Computed values

1. monoclinic Y₄InAsTe₂ (P2/m): r²SCAN+rVV10 EF-referenced center of mass of the occupied Te 5p partial DOS -3.92 eV
2. hexagonal Zr₄InC₂P (P6̄m2): r2SCAN meta-GGA EF-referenced center of mass of the occupied C 2p partial DOS -2.96 eV, number of 3p electrons per phosphorus atom in filled states 3.8, EF-referenced center of mass of the occupied P 3p partial DOS -2.84 eV
3. tetragonal LaNiAs₂ (I4̄m2): r2SCAN meta-GGA EF-referenced center of mass of the occupied As 4s partial DOS -10.92 eV, number of 4p electrons per arsenic atom in filled states 3.6, EF-referenced center of mass of the occupied As 4p partial DOS -3.12 eV
4. Rb4NaCe3Se8 (R-3m): r²SCAN+rVV10 EF-referenced center of mass of the occupied Se 4p partial DOS -1.91 eV